Calculated properties

- IrLi2O6Pa (R-3): r²SCAN E(VB) − E(VB−1) in the spin channel of the valence-band maximum 0.26 eV
- Tl2AgU2Te6 (C2/m): r2SCAN+rVV10 E(VB) − E(VB−1) in the spin channel of the valence-band maximum 0.16 eV